Compound	Symmetry	Theory	Result
Ag2MnV2Se6	C2/m	r2SCAN	energy above hull 37 meV/atom; cohesive energy 3.69 eV/atom; states at Fermi level 0.10 per eV per atom; unenhanced Sommerfeld coefficient 2.5 mJ/(mol K²); density 5.48 g/cm³
L21 InAu2Gd	-	r2SCAN	energy above hull 0.0 meV/atom; cohesive energy 4.06 eV/atom; states at Fermi level 0.41 per eV per atom; unenhanced Sommerfeld coefficient 3.88 mJ/(mol K²); density 12.92 g/cm³; formation energy with spin-orbit coupling -0.745 eV/atom